First-principles data

Within DFT (r2SCAN), Ga1 Sc1 Y1 Zn1 (F4̄3m) is found to have a CIELAB lightness L* of 79, a CIELAB a* of 0.00, a yellowness (b*) of 4 and a chroma (C*ab) of 4.
a Ni₂In₃/InAlP₂(001) stack was studied in r2SCAN with HSE06 band edges (remark: this method failed its lab check), where its Schottky barrier to the conduction band equals 1.16 eV and its Schottky barrier to the valence band equals 1.08 eV.
Al6 As4 Ga1 N3 (R3m) was studied in PET-MAD-S 1.6 (machine-learned potential), where its lowest zone-center optical phonon frequency (negative if imaginary) equals 46.23 cm-1.
The (11-21) surface of SbTe2 (P-3m1) was studied in rev-vdW-DF2, where its work function equals 4.83 eV.
Pt2Al3 (P-3m1) (-2% uniaxial strain along [11-20]) was studied in DFT (r2SCAN), where its mean transverse strain ε_trans equals 0.605 %.
Within PBEsol, with the gap widened to HSE06's, AgAl3Sb2Te2 (P-4m2) is found to have an ion-clamped dielectric constant (Eg increased to the HSE06 value) of 8.7 and a static dielectric constant with the band gap corrected to the HSE06 value of 10.3.
Within DFT (r2SCAN), Cu1 O8 Sc1 W2 (P1̄) is found to have a ⟨V_Bader⟩(Cu) of 12.6 Å3, a ⟨V_Bader⟩(Sc) of 8.7 Å3, a ⟨V_Bader⟩(W) of 9.1 Å3 and a ⟨V_Bader⟩(O) of 12.9 Å3.
Au2 La5 Si2 (Cmce) was studied in DFT (r2SCAN), where its hyperbolic window width equals 0.00 eV and its average imaginary part of the interband relative permittivity (800–2500 nm) equals 38.
Within hybrid DFT (HSE06), P2 Pb1 Zn1 (I4̄2d) (+1% (001) biaxial strain) is found to have a calculated minimum vertical band gap of 0.514 eV, an E_strained − E_unstrained of 1.381 meV/atom and an avg. in-plane stress (+ = tension) of 0.972 GPa.
Al4 Be16 Rh3 Ru1 (P4̄3m) was studied in phonons alone in r2SCAN, at 300 K, where its electron MFP at 300 K from r²SCAN equals 20.0 nm.
crystalline Hf3ZrN4 on amorphous Al2O3 with 2 O/nm² between them was studied in DFT (r2SCAN) (remark: a learned potential made the glass; this method failed its lab check), where its Φm,eff equals 3.447 eV.
Ba2BiTaO6 (C2/m) (+1% uniaxial strain along [001]) was studied in DFT (r2SCAN), where its lattice constant a equals 10.48 Å, its lattice constant b equals 6.019 Å, its unit-cell edge length c equals 6.171 Å, its mass per unit volume equals 7.982 g cm⁻³, its mean nearest-neighbour (NN) spacing equals 2.175 Å and its shortest center-to-vertex distance in the O coordination polyhedron equals 1.995 Å.